Q: What does PET-OMat-S+D3(BJ) (machine-learned potential) give for Al2NP (space group R3m)?
A: The unit-cell volume (hexagonal axes, Z = 3) is 177.4 Å³ and the volume per atom is 14.78 Å³.